First-principles data

At the r²SCAN level, rhombohedral As2 Hg4 Sr1 in R-3m, rhombohedral shows a volume of the unit cell (hexagonal axes, 21 atoms) of 536.3 Å³.
According to MACE-MPA-0 (machine-learned potential), rutile stannic oxide in P4<sub>2</sub>/mnm, tetragonal has a volume of the unit cell (6 atoms) of 75.20 Å³.
According to r²SCAN, tetragonal Ac1 K1 O2 in I4<sub>1</sub>/amd, tetragonal has a volume of the unit cell (16 atoms) of 314.9 Å³.
At the SevenNet-0+D3(BJ) (machine-learned potential) level, rhombohedral Al1 Br6 Ga1 Pb1 in R3, rhombohedral shows a volume of the unit cell (hexagonal axes) of 883.7 Å³ and a number of formula units Z of 3.
At the r²SCAN level, trigonal C1 Si10 Sn5 in P3m1, trigonal shows a volume of the unit cell (Z = 1) of 364.8 Å³.
According to r²SCAN, orthorhombic Cu1 Mn3 Na1 Se4 in Cmme, orthorhombic has a volume of the unit cell (Z = 4) of 890.3 Å³.
At the r²SCAN level, SrLuPd2Ag in Pmmn shows a volume of the unit cell of 224.0 Å³ and a number of atoms in the cell of 10.
According to GGA-PBE, L10 NiZn in P4/mmm, tetragonal has a volume of the unit cell of 24.09 Å³ and a number of atoms in the cell of 2.